When Li$_{4}$Mn$_{3}$VS$_{8}$ (No. 166) is calculated with r2SCAN, the energy above the hull (EAH) is 19 meV per atom, the cohesive energy E$_{c}$ is 3.97 eV atom⁻¹, the DOS(E$_{F}$) is 0.37 per eV per atom, the band-structure Sommerfeld coefficient γ$_{band}$ is 13.9 mJ/(mol K²) and the density is 3.20 g/cm³.
When TaNi2S3 (P21/m) is calculated with r2SCAN+rVV10, the energy above the hull (EAH) is 102 meV per atom, the cohesive energy E$_{c}$ is 5.30 eV atom⁻¹, the DOS(E$_{F}$) is 0.58 per eV per atom, the band-structure Sommerfeld coefficient γ$_{band}$ is 8.28 mJ/(mol K²), the density is 6.40 g/cm³ and the formation enthalpy with spin-orbit coupling is -0.733 eV atom⁻¹.
We ran r2SCAN on Ag$_{4}$Zn$_{15}$Al (No. 123) and found that its energy above the hull (EAH) is 50 meV per atom, its cohesive energy E$_{c}$ is 1.84 eV atom⁻¹, its DOS(E$_{F}$) is 0.29 per eV per atom, its band-structure Sommerfeld coefficient γ$_{band}$ is 13.6 mJ/(mol K²) and its density is 8.06 g/cm³.
We ran r2SCAN+rVV10 on Y$_{6}$Se$_{5}$ (No. 12) and found that its energy above the hull (EAH) is 10 meV per atom, its cohesive energy E$_{c}$ is 5.44 eV atom⁻¹, its DOS(E$_{F}$) is 0.50 per eV per atom, its band-structure Sommerfeld coefficient γ$_{band}$ is 13.1 mJ/(mol K²) and its density is 5.61 g/cm³.